DFT results

crystal; symmetry; system; method; volume [Å³ per atom]
Sc4C; Pm-3m; no spin; DFT-r2SCAN; 20.2
trigonal TlMgYCl6; #149; -; DFT-PBEsol; 29.5